First-principles data

DFT (PBEsol) gives Mg2ScSn (P4/mmm) (at 6 GPa) a density of states within about 0.2 eV of the Fermi energy of 0.355 states/eV per atom and an average Fermi velocity of 6.531 10⁵ m/s.

DFT (PBEsol) gives Pt4Zr4CN (C2/m) (on the lattice of Hf4Zr4CN) a calculated band-gap energy of 0.00 eV.

r2SCAN+rVV10 predicts that La4Sb2N2Se (C2/m) has a per-atom electron population of the occupied La(5d) states of 1.7, an E_F-referenced center of mass of the occupied La 5d partial DOS of -2.85 eV, a per-atom electron population of the occupied La(4f) states of 0.2, an E_F-referenced center of mass of the occupied La 4f partial DOS of -2.10 eV, a per-atom electron population of the occupied Sb(5s) states of 1.6 and an E_F-referenced center of mass of the occupied Sb 5s partial DOS of -9.06 eV.

r2SCAN meta-GGA gives Y3Au3Sb4 (I-43d) a per-atom electron population of the occupied Y(4d) states of 2.1, a band center ε_4d − E_VBM of occupied Y states of -2.56 eV, a per-atom electron population of the occupied Au(5d) states of 9.6, a band center ε_5d − E_VBM of occupied Au states of -5.22 eV, a per-atom electron population of the occupied Sb(5s) states of 1.6 and a band center ε_5s − E_VBM of occupied Sb states of -9.22 eV.

r2SCAN meta-GGA predicts that the (100) surface of CaP3 (P-1) (ending in P over P and, on the other side, ending in Ca over P) has an avg. surface energy γ_s of 0.73 J/m2 and an isotropic part of the mean tensile surface stress of 1.0 N/m.

PBEsol+DMFT gives W2MoC3 (Cm) a largest local d moment surviving at long times in the paramagnet of 0.000 μ_B, a largest instantaneous d-shell magnetic moment of 1.700 μ_B and a quasiparticle mass renormalisation of 1.020.

HSE06 hybrid DFT predicts that FrNaIn2Bi2 (P-3m1) has a calculated band-gap energy of 0.00 eV.

r2SCAN meta-GGA predicts that a neutral As vacancy in Al8SbAs7 (F-43m) (site 24g at 0.5 0.25 0.25, As-rich) has an unrelaxed defect formation energy of 4.82 eV and a change in net magnetic moment of 1 μ_B.

r2SCAN+D4 gives HfPo (P4/nmm) (remark: the magnetic order is undecided) a largest atom-resolved magnetic moment of 0.05 μ_B, a magnetization of 0.01 T and a modulus of the electron spin polarization P(E_F) of 20 %.

r2SCAN+rVV10 gives C15H13Br2CoN5S (P-1) a ΔE_hull of 319 meV per atom, an energy of cohesion of 4.86 eV atom⁻¹ and a ρ of 1.88 g cm⁻³.

GW (G₀W₀@r2SCAN) predicts that zinc-blende MgSe (F-43m) (start: r²SCAN) has a calculated band-gap energy of 4.64 eV. Experimentally, MgSe (F-43m) has a band gap of 4.0 eV (zincblende).

HSE06 hybrid DFT predicts that Mg2Zn2SnSiO8 (C2/m) has a ΔE_f of -2.18 eV atom⁻¹.

MACE-MPA-0+D3(BJ) (machine-learned potential) predicts that Ga2Se2S (Cm) has an atomic volume of 22.2 Å³ per atom.

r2SCAN shifted to the HSE06 gap predicts that SrPuO2(SeO3)2 (P-1) has a calculated absorption threshold measured from the band-gap energy of 0.09 eV, an absorption threshold for vertical transitions at α = 10 μm⁻¹ of 3.78 eV, a 589 nm absorption coefficient due to k-conserving transitions of 0.00 per μm and an ideal solar conversion efficiency of a 0.5 micron thick PV cell without phonon-assisted absorption of 9.1 %.

r2SCAN meta-GGA gives Nb2Co2GaSb (I-42d) (remark: doubtful) an effective mass of electrons of 0.29 m_0.

r2SCAN meta-GGA gives Y4Au3Al (Pmm2) a per-atom electron population of the occupied Y(4d) states of 2.1, an E_F-referenced center of mass of the occupied Y 4d partial DOS of -2.12 eV, a per-atom electron population of the occupied Au(5d) states of 9.5, an E_F-referenced center of mass of the occupied Au 5d partial DOS of -5.12 eV, a per-atom electron population of the occupied Al(3p) states of 2.6 and an E_F-referenced center of mass of the occupied Al 3p partial DOS of -1.81 eV.